First-principles data

## ScInGaAlN4 (Pm)
PBEsol results
cell volume V: 102.7 Å³
number of formula units Z: 1

## Ga<sub>3</sub>InAs<sub>2</sub>Sb<sub>2</sub> (R3m)
PBEsol results
cell volume V (hexagonal axes): 647.8 Å³
number of formula units Z: 3

## KNiRuF6 (P1)
r2SCAN results
cell volume V: 278.5 Å³
number of formula units Z: 2
volume per atom: 15.47 Å³

## EuSrGe<sub>4</sub> (I-4m2)
PBEsol results
cell volume V (12 atoms): 284.3 Å³

## LaNbO4 (I41/a)
PBE results
cell volume V (24 atoms): 345.6 Å³

## orthorhombic perovskite NbKO<sub>3</sub>
r2SCAN results
cell volume V: 130.1 Å³
number of atoms in the cell: 10

## Fe<sub>4</sub>Cr (Fmmm)
r2SCAN results
cell volume V (Z = 4): 230.8 Å³

## CaBaTi2O6 (P4/mmm)
PBE results
cell volume V: 124.2 Å³
number of formula units Z: 1
volume per atom: 12.42 Å³